Q: What does DFT-HSE06 give for Cd$_2$Zn$_2$RhSc (No. 44)?
A: The volume of the conventional unit cell (Z = 2) is 204.5 Å³.

Task: estimate the DFT-HSE06 result for W$_6$Mo$_2$Nb$_2$Ta (No. 8).
Answer: cell volume V 356.2 Å³ and number of formula units Z 2